At the r2SCAN level, the (103) face of SrCu2(BO3)2 (I-42m, No. 121) (O termination above Cu, from the bulk band edges) shows a surface electron affinity of 3.1 eV.